With spin-polarised G0W0@HSE06 (with r2SCAN+U's spin-orbit coupling added), we obtain for ScV2O6 in Cm (start: HSE06) a fundamental gap from one-shot GW on top of HSE06 including spin–orbit effects of 2.27 eV, a conduction-band-edge exchange splitting ΔEex (G₀W₀/HSE06 + SOC) of 0.00 eV and an E(lowest empty d) − E_CBM (G₀W₀/HSE06 + SOC) of 0.00 eV. Calculations on MgY3O in Pm-3m with DFT-r2SCAN yield a DOS near EF (about ±0.2 eV) of 0.452 states/eV per atom, an orientationally averaged unscreened plasma frequency of 2.988 eV and a directionally averaged resistivity–mean free path product of 23.69 10⁻¹⁶ Ω m². Calculations on MgGeB2O6 in C2/c with DFT-r2SCAN yield an average on-site IFC (Mg) of 218 N/m, an average on-site IFC (Ge) of 474 N/m, an average on-site IFC (B) of 460 N/m and an average on-site IFC (O) of 361 N/m. Calculations on HfFe6Sn6 in P6/mmm with DFT-r2SCAN yield an avg. Bader charge (Hf) of 1.33 e, an avg. Bader charge (Fe) of 0.03 e and an avg. Bader charge (Sn) of -0.25 e. With r2SCAN with HSE06 band edges, we obtain for Be on B's site in Li6Ho(BO3)3 in P21/c (site 4e at 0.41 0.64 0.34) (remark: 4f levels left out) a (0/+) level relative to the valence band maximum of 0.50 eV, a donor ionization energy (0/+) of 6.09 eV, an acceptor ionization energy (-/0) of 1.27 eV and a (-/0) level's depth below the conduction band minimum of 5.32 eV. With DFT-r2SCAN, we obtain for LiBeN in P2_1/c (at 300 K) a frequency ω at which the normalized cumulative κL reaches 50% of 150 cm-1 and a frequency ω at which the normalized cumulative κL reaches 90% of 405 cm-1. Calculations on BaAu2SnS4 in C222_1 (at 600 K) with r2SCAN+rVV10 yield a phonon frequency below which 50% of the heat is carried for a grain size of 100 nm of 30 cm-1 and a phonon frequency below which 90% of the heat is carried for a grain size of 100 nm of 68 cm-1. With DFT-r2SCAN, we obtain for Sr5In5Sn in P-6m2 a partial DOS of Sr 4d states at EF per eV and Sr atom of 0.36, a partial DOS of In 5s states at EF per eV and In atom of 0.030, a partial DOS of In 5p states at EF per eV and In atom of 0.38, a partial DOS of Sn 5s states at EF per eV and Sn atom of 0.018 and a partial DOS of Sn 5p states at EF per eV and Sn atom of 0.59.